| Compound | Symmetry | Method | Unit cell volume (8 atoms) [Å³] | Volume per atom [Å³] |
|---|---|---|---|---|
| Pd$_4$SiGe$_3$ | Pm | PBEsol | 124.1 | 15.52 |